Calculated properties

compound; symmetry; system; theory; largest shift of a host atom [Å]
Ca4Bi2O; I4/mmm; neutral Ca vacancy (10-fold site), 35-atom cell; DFT (r2SCAN); 0.352